Task: estimate the DFT-PBE result for LiLa$_2$FeO$_6$ (P2$_1$/c).
Answer: E$_f$ -2.51 eV atom⁻¹

Q: What does DFT-r2SCAN give for CaFeO(PO$_4$) (P2$_1$/c)?
A: The ρ is 2.91 g cm⁻³, the signed distance to the hull of all other phases (positive above) is 38 meV atom⁻¹ and the E$_{coh}$ per atom is 5.60 eV atom⁻¹.

Task: estimate the r²SCAN+rVV10 result for NaLiPtSb (F$\bar{4}$3m).
Answer: ρ 8.34 g cm⁻³, signed distance to the hull of all other phases (positive above) 121 meV atom⁻¹, E$_{coh}$ per atom 3.43 eV atom⁻¹ and Fermi-level density of states 0.35 per eV per atom

Task: estimate the DFT-r2SCAN result for NaMgNbO4 (C2).
Answer: net magnetic moment μ 0.00 μB per atom